DFT results

[DFT (r2SCAN)] Fe-Ir compound FeIr₂ (Cmcm, orthorhombic): electric field gradient (EFG) V_zz at iron nuclei = 1.04 ×10²¹ V/m²
[DFT (r2SCAN)] Cr-Pt-Al compound Cr₂Pt₅Al (Pbam, orthorhombic): magnetic moment = 0.89 Bohr magnetons per atom